Calculated properties

[derived from AMSET without the carriers' screening of phonons (r2SCAN's bands fitted to HSE06's, with spin-orbit coupling), and from the phonons' Boltzmann equation (r2SCAN)] Cu3Au3Ta2Te8 in R3m, temperature: 300: peak n-type ZT at 600 K with the lattice thermal conductivity scaled from 300 K = 0.85